First-principles data

DFT (PBE) gives monoclinic Zn₄CdMgO₆ (Cm) an energy of formation of -1.57 eV per atom.
DFT (PBEsol) gives rhombohedral ordered NaTa₀.₅Nb₀.₅O₃ (R3) (remark: doubtful: it includes the strain energy of another functional's geometry) an energy of formation of -2.60 eV per atom.
r²SCAN+rVV10 gives 1T-TiLiS₂ an energy of formation of -1.65 eV per atom.
r²SCAN+rVV10 predicts that CsLuCdTe3 (Cmcm) has an energy of formation of -1.24 eV per atom.
r2SCAN meta-GGA predicts that rhombohedral Ti₄CO₂N (R3̄m) has an energy of formation of -2.15 eV per atom.
r2SCAN meta-GGA gives tetragonal Al₂Os₂LaC (P4/mmm) an energy of formation of -0.34 eV per atom.
DFT (PBEsol) gives MgRhGeH (P4/nmm) an energy of formation of -0.30 eV per atom.
r2SCAN meta-GGA gives orthorhombic Pb₂InYb₂ (Cmmm) an energy of formation of -0.55 eV per atom.
DFT-LDA predicts that D022 Al₃Nb has an energy of formation of -0.44 eV per atom.
DFT-LDA gives Hf3ZrNi4Sn4 (P-43m) an energy of formation of -0.73 eV per atom.
r²SCAN+rVV10 predicts that hexagonal NbAlN₂ (P6₃/mmc) has an energy of formation of -1.47 eV per atom.
When Li2O2 (P63/mmc) is measured, the formation enthalpy is -634.3 kJ/mol (298.15 K). r²SCAN+rVV10 gives hexagonal Li2O2 (P63/mmc) an energy of formation of -1.57 eV per atom.